* NbCr3Cu2S8 (Pmna): DFT (r2SCAN) cell volume V (28 atoms) 490.8 Å³
* SrLiSb (P63/mmc): r2SCAN+rVV10 unit cell volume 166.7 Å³, number of atoms in the cell 6
* Mo2WTaC4 (P3m1): DFT (PBEsol) volume of the conventional unit cell 83.63 Å³, number of formula units Z 1
* Bi7Sb5 (Cm): r2SCAN+rVV10 unit cell volume (24 atoms) 806.2 Å³, volume per atom 33.59 Å³
* CdSnO2(OH)2 (C2/m): DFT (r2SCAN) unit cell volume (Z = 2) 179.5 Å³
* corundum-type Tl2O3: hybrid DFT (HSE06) unit cell volume (hexagonal axes) 425.4 Å³, number of atoms in the cell 30, volume per atom 14.18 Å³
* InPd (C2/m): SCAN+rVV10 unit cell volume (20 atoms) 366.0 Å³
* Cs4TlPb2BiF12 (P-1): PBE0 volume of the unit cell 464.0 Å³, number of formula units Z 1